Calculated properties

Sn3InY2 in Cmmm; r²SCAN; absorptive part of the interband relative permittivity at 0.5 eV: 64; absorptive part of the interband relative permittivity at 0.75 eV: 64; absorptive part of the interband relative permittivity at 1 eV: 41; absorptive part of the interband relative permittivity at 1.25 eV: 29; absorptive part of the interband relative permittivity at 1.5 eV: 25; absorptive part of the interband relative permittivity at 2 eV: 18
CuZr6C4 in Cmcm; r²SCAN; absorptive part of the interband relative permittivity at 3 eV: 12; absorptive part of the interband relative permittivity at 5 eV: 9.2
Eu2LiH4 in I4/mmm; r²SCAN; absorptive part of the interband relative permittivity at 3 eV: 3.5; absorptive part of the interband relative permittivity at 5 eV: 3.7
AlSr2Si in P21/m; r²SCAN; absorptive part of the interband relative permittivity at 3 eV: 11; absorptive part of the interband relative permittivity at 5 eV: 5.9
Ir5RuNb2 in Pbam; r²SCAN; absorptive part of the interband relative permittivity at 3 eV: 40; absorptive part of the interband relative permittivity at 5 eV: 13
MgRh4Si6 in I-42m; r²SCAN; absorptive part of the interband relative permittivity at 3 eV: 13; absorptive part of the interband relative permittivity at 5 eV: 10
CaNi4Si2 in P42/mnm; r²SCAN; absorptive part of the interband relative permittivity at 0.5 eV: 72; absorptive part of the interband relative permittivity at 0.75 eV: 37; absorptive part of the interband relative permittivity at 1 eV: 28; absorptive part of the interband relative permittivity at 1.25 eV: 33; absorptive part of the interband relative permittivity at 1.5 eV: 31; absorptive part of the interband relative permittivity at 2 eV: 18
GaNi6Ge in P4/mmm; r²SCAN; absorptive part of the interband relative permittivity at 0.5 eV: 29; absorptive part of the interband relative permittivity at 0.75 eV: 74; absorptive part of the interband relative permittivity at 1 eV: 83; absorptive part of the interband relative permittivity at 1.25 eV: 71; absorptive part of the interband relative permittivity at 1.5 eV: 50; absorptive part of the interband relative permittivity at 2 eV: 27